First-principles data

formula & space group & case & functional & remark & result \\
\hline
C$_9$H$_{14}$N$_2$O$_2$S$_2$ & P$\bar{1}$, No. 2 & - & r2SCAN+rVV10 & - & volume 10 Å³ per atom \\
Si$_{20.8}$Al$_{11.5}$B$_{3.6}$O$_{64.2}$ glass & - & - & r2SCAN+rVV10 & a learned potential made the glass & harmonic heat capacity (500 K) 1.00 J/(g K); harmonic heat capacity (600 K) 1.07 J/(g K) \\
PbSnSe2 & P4/mmm & - & GGA-PBEsol & - & lowest optical phonon at the zone centre (negative if imaginary) -36.67 cm⁻¹ \\
KCePd$_6$Se$_8$ & Pm$\bar{3}$, No. 200 & - & r²SCAN & - & formation energy -0.8 eV per atom \\
YbPdGa$_2$ & Cmcm, No. 63 & - & r²SCAN & metallic, and in good metals electrons carry most of the heat & bulk over shear modulus 2.51; longitudinal sound speed 3.82 km/s; transverse sound speed 1.95 km/s; mean sound speed 2.18 km/s; Debye temperature 246 K; minimum lattice thermal conductivity 0.62 W/(m K) \\
Pd$_7$AuGe & Imm2, No. 44 & - & r²SCAN & - & volume 15 Å³ per atom \\
V2CrIr9 & P4/mmm & - & vdW-DF-cx & - & density of states within about 0.4 eV of the Fermi level 0.748 states/eV per atom; spin polarisation near the Fermi level 24.91 %; largest spin moment on one atom 1.733 μB \\
LuPt$_2$Ge & Pnma, No. 62 & - & r²SCAN & - & shear modulus 56 GPa; Young's modulus 149 GPa \\
TaRu$_4$Ga$_3$ & I4/mmm, No. 139 & - & r²SCAN & - & field gradient Vzz (Ta) -4.51 ×10²¹ V/m²; field gradient's asymmetry (Ta) 0.00; quadrupole coupling size (Ta) 346 MHz; highest NQR line (Ta) 74.1 MHz; field gradient Vzz (Ru) -0.65 ×10²¹ V/m²; field gradient's asymmetry (Ru) 0.40 \\
CuInSe$_2$ & P$\bar{4}$m2, No. 115 & - & r2SCAN with spin–orbit coupling & The undoped crystal's own electrons and holes change the coefficient by 10 μV/K or more up to 10¹⁹ per cm³ at 300 K, up to 10²⁰ at 600 K and up to 10²⁰ at 900 K, and the second set's often at heavier doping and lower temperature too. Those values, of which some even have their sign reversed, hang on the gap, and on giving electrons and holes the same relaxation time. r2SCAN usually makes a gap too narrow & undoped conductivity over relaxation time (a, 300 K) 0.44 ×10¹⁸ per Ω m s; undoped conductivity over relaxation time (a, 600 K) 1.3 ×10¹⁸ per Ω m s; undoped conductivity over relaxation time (a, 900 K) 2.7 ×10¹⁸ per Ω m s; undoped conductivity over relaxation time (c, 300 K) 0.49 ×10¹⁸ per Ω m s; undoped conductivity over relaxation time (c, 600 K) 1.5 ×10¹⁸ per Ω m s; undoped conductivity over relaxation time (c, 900 K) 3.0 ×10¹⁸ per Ω m s \\
cubic CsK$_2$Sb & - & - & r2SCAN+rVV10 & - & bulk modulus 16 GPa \\
Ba$_3$Ag$_4$Sn$_2$ & C2/m, No. 12 & - & r²SCAN & - & colour CIELAB (L*) 79; colour CIELAB (a*) -1; colour CIELAB (b*) 25; colour CIELAB (C*) 25 \\
Ba2MnThSe5 & Cmc21 & - & r2SCAN+rVV10 & - & net magnetic moment 0.0 μB per atom \\
La$_2$Zn & Pnma, No. 62 & - & r²SCAN & - & states at the Fermi level per eV per atom of its element (La 5d) 0.74; states at the Fermi level per eV per atom of its element (La 4f) 0.090; states at the Fermi level per eV per atom of its element (Zn 3d) 0.013 \\
Lu$_2$Ni$_2$In & P4/mbm, No. 127 & (100) face, 10.8 Å thick & SevenNet-0 (machine-learned potential) & - & surface energy 1.2 J/m² \\
La6GeAs2S3 & C2/m & - & r2SCAN+rVV10 & - & electrons per atom (filled shells, La 5d) 2.0; electrons per atom (filled shells, La 4f) 0.2; band centre from the Fermi level (filled shells, La 4f) -2.21 eV; electrons per atom (filled shells, Ge 4s) 1.3; band centre from the Fermi level (filled shells, Ge 4s) -7.56 eV; electrons per atom (filled shells, Ge 4p) 3.0 \\
MgTi$_2$O$_2$(PO$_4$)$_2$ & P2$_1$/c, No. 14 & p-type conduction & HSE06 with spin–orbit coupling & - & highest power factor over relaxation time (300 K) 17 ×10¹⁰ W/(m K² s); highest power factor over relaxation time (600 K) 25 ×10¹⁰ W/(m K² s); highest power factor over relaxation time (900 K) 26 ×10¹⁰ W/(m K² s) \\
TeSe2 & P1 & - & r2SCAN+rVV10 shifted to the HSE06 gap & - & refractive index at 589 nm (at 14° from c) 3.59; refractive index at 589 nm (at 18° from b) 5.28; refractive index at 589 nm (at 14° from a) 5.29 \\
Al(111) (Fm$\bar{3}$m)/Cd(0001) (P6$_3$/mmc) & - & - & r2SCAN+rVV10 & - & work of separation 1.09 J/m²; shortest distance across 2.87 Å; contact potential 0.391 eV \\
KSrSiTe$_3$ & Cmcm, No. 63 & - & HSE06 & - & computed least direct gap 2.75 eV; computed band gap with spin-orbit coupling 2.59 eV \\
YbMoO4Cl & P-1 & at 600 K & r²SCAN & - & lattice thermal conductivity within one 100 nm grain (a) 1.2 W/(m K); lattice thermal conductivity within one 100 nm grain (b) 1.3 W/(m K); lattice thermal conductivity within one 100 nm grain (c) 1.2 W/(m K) \\
NH4CdCl3-type SrHfSe$_3$ & - & - & r2SCAN+rVV10 & - & electron mass (along b) 0.25 m_e; electron mass (along a) 0.84 m_e; electron mass (along c) 1.4 m_e \\
Li$_4$MgAu$_2$Sn & P$\bar{4}$m2, No. 115 & - & r²SCAN & - & states at Fermi level with spin-orbit coupling 0.28 per eV per atom \\
La5YN6 & C2/m & - & r²SCAN & - & elastic constant (C11) 239 GPa; elastic constant (C12) 85.1 GPa; elastic constant (C13) 81.2 GPa; elastic constant (C22) 236 GPa; elastic constant (C23) 81.7 GPa; elastic constant (C33) 241 GPa \\